LiNb2O5 (space group P1) was studied in MPB, on r2SCAN with the gap of HSE06, where its shortest wavelength at which a waveguide's dispersion is anomalous equals 1548 nm.